Calculated properties

With r2SCAN, we obtain for Hf2ZrNb (space group P4/mmm) a colour CIELAB (L*) of 75, a colour CIELAB (a*) of 8, a colour CIELAB (b*) of 9 and a colour CIELAB (C*) of 12.
Calculations on KPt2Pb2 (space group C2/m) with r2SCAN yield a colour CIELAB (L*) of 77, a colour CIELAB (a*) of 1, a colour CIELAB (b*) of 6 and a colour CIELAB (C*) of 6.
Calculations on Nb2Ni3Rh3 (space group Pmmm) with r2SCAN yield a colour CIELAB (L*) of 84, a colour CIELAB (a*) of 1, a colour CIELAB (b*) of 0.00 and a colour CIELAB (C*) of 1.
With r2SCAN, we obtain for Hf3Ni4P4 (space group Immm) a colour CIELAB (L*) of 74, a colour CIELAB (a*) of -1, a colour CIELAB (b*) of 3 and a colour CIELAB (C*) of 3.
With r2SCAN, we obtain for SrPd2P4 (space group Fddd) a colour CIELAB (L*) of 70, a colour CIELAB (a*) of -3, a colour CIELAB (b*) of 4 and a colour CIELAB (C*) of 5.
Calculations on La2Rh2Sb (space group Immm) with r2SCAN yield a colour CIELAB (L*) of 75, a colour CIELAB (a*) of -1, a colour CIELAB (b*) of 2 and a colour CIELAB (C*) of 2.
With r2SCAN, we obtain for Ba2Zn4In3Ge (space group P-4m2) a colour CIELAB (L*) of 78, a colour CIELAB (a*) of 3, a colour CIELAB (b*) of 0.00 and a colour CIELAB (C*) of 3.
Calculations on Sc4Pd2Zn (space group R-3m) with r2SCAN yield a colour CIELAB (L*) of 71, a colour CIELAB (a*) of 3, a colour CIELAB (b*) of 11 and a colour CIELAB (C*) of 11.
Calculations on IrPd3In4 (space group P4/mmm) with r2SCAN yield a colour CIELAB (L*) of 73, a colour CIELAB (a*) of 2, a colour CIELAB (b*) of 3 and a colour CIELAB (C*) of 4.
Calculations on Sr2NiGa3Ge4 (space group P-4m2) with r2SCAN yield a colour CIELAB (L*) of 77, a colour CIELAB (a*) of 4, a colour CIELAB (b*) of 4 and a colour CIELAB (C*) of 6.
With r2SCAN, we obtain for ScNiIn2 (space group I4/mmm) a colour CIELAB (L*) of 81, a colour CIELAB (a*) of 1, a colour CIELAB (b*) of 3 and a colour CIELAB (C*) of 3.
With r2SCAN+rVV10, we obtain for Sr3BiSe4 (space group I4/mmm) a colour CIELAB (L*) of 55, a colour CIELAB (a*) of 47, a colour CIELAB (b*) of 15 and a colour CIELAB (C*) of 50.
Calculations on HfTi4In (space group Cmmm) with r2SCAN yield a colour CIELAB (L*) of 80, a colour CIELAB (a*) of 1, a colour CIELAB (b*) of 1 and a colour CIELAB (C*) of 2.
Calculations on YNi3Ga2 (space group P6/mmm) with r2SCAN yield a colour CIELAB (L*) of 71, a colour CIELAB (a*) of 12, a colour CIELAB (b*) of 1 and a colour CIELAB (C*) of 12.
With r2SCAN, we obtain for MoRh4Zn3 (space group P4/mmm) a colour CIELAB (L*) of 82, a colour CIELAB (a*) of -1, a colour CIELAB (b*) of -3 and a colour CIELAB (C*) of 3.
With r2SCAN, we obtain for V4Mn3Rh (space group P4/mmm) a colour CIELAB (L*) of 77, a colour CIELAB (a*) of 2, a colour CIELAB (b*) of 2 and a colour CIELAB (C*) of 3.
With r2SCAN, we obtain for PdAg2Bi (space group F-43m) a colour CIELAB (L*) of 80, a colour CIELAB (a*) of 1, a colour CIELAB (b*) of 2 and a colour CIELAB (C*) of 2.
Calculations on Ag2ZrAl (space group Fm-3m) with r2SCAN yield a colour CIELAB (L*) of 70, a colour CIELAB (a*) of 4, a colour CIELAB (b*) of -1 and a colour CIELAB (C*) of 5.
Calculations on Ti4TaNb2 (space group P-1) with r2SCAN yield a colour CIELAB (L*) of 77, a colour CIELAB (a*) of 3, a colour CIELAB (b*) of 3 and a colour CIELAB (C*) of 4.
With r2SCAN+rVV10, we obtain for BaAg2Sb2 (space group P4/nmm) a colour CIELAB (L*) of 69, a colour CIELAB (a*) of 0.00, a colour CIELAB (b*) of -8 and a colour CIELAB (C*) of 8.
With r2SCAN+rVV10, we obtain for In4Sn3Bi2 (space group C2/m) a colour CIELAB (L*) of 92, a colour CIELAB (a*) of 0.00, a colour CIELAB (b*) of 0.00 and a colour CIELAB (C*) of 0.00.
With r2SCAN, we obtain for Ba3Pd4Sn2 (space group C2/m) a colour CIELAB (L*) of 75, a colour CIELAB (a*) of -4, a colour CIELAB (b*) of 8 and a colour CIELAB (C*) of 9.
Calculations on Pd3Pt3Ag2 (space group C2/m) with r2SCAN yield a colour CIELAB (L*) of 86, a colour CIELAB (a*) of 1, a colour CIELAB (b*) of 4 and a colour CIELAB (C*) of 4.
Calculations on Y6MgZn (space group I4/mmm) with r2SCAN yield a colour CIELAB (L*) of 74, a colour CIELAB (a*) of 6, a colour CIELAB (b*) of -4 and a colour CIELAB (C*) of 7.
Calculations on NiRh2 (space group Immm) with r2SCAN yield a colour CIELAB (L*) of 90, a colour CIELAB (a*) of 0.00, a colour CIELAB (b*) of 4 and a colour CIELAB (C*) of 4.
With r2SCAN, we obtain for SrRhAl2 (space group Cmcm) a colour CIELAB (L*) of 76, a colour CIELAB (a*) of 5, a colour CIELAB (b*) of 14 and a colour CIELAB (C*) of 15.
Calculations on Ca3Ag8In (space group R3m) with r2SCAN yield a colour CIELAB (L*) of 87, a colour CIELAB (a*) of 0.00, a colour CIELAB (b*) of 8 and a colour CIELAB (C*) of 8.
Calculations on Sr2Pd4AgSb3 (space group P-4m2) with r2SCAN yield a colour CIELAB (L*) of 75, a colour CIELAB (a*) of 4, a colour CIELAB (b*) of 10 and a colour CIELAB (C*) of 11.
Calculations on BaNbRhAs2 (space group I-4m2) with r2SCAN yield a colour CIELAB (L*) of 73, a colour CIELAB (a*) of -5, a colour CIELAB (b*) of 4 and a colour CIELAB (C*) of 7.
With r2SCAN, we obtain for Ba3Rh7P2 (space group R-3m) a colour CIELAB (L*) of 76, a colour CIELAB (a*) of 0.00, a colour CIELAB (b*) of 2 and a colour CIELAB (C*) of 2.
With r2SCAN, we obtain for Sr2CaPdPt8 (space group R-3m) a colour CIELAB (L*) of 82, a colour CIELAB (a*) of -1, a colour CIELAB (b*) of 6 and a colour CIELAB (C*) of 6.
Calculations on Ti3NiIr2In2Ga (space group Amm2) with r2SCAN yield a colour CIELAB (L*) of 79, a colour CIELAB (a*) of 1, a colour CIELAB (b*) of 1 and a colour CIELAB (C*) of 1.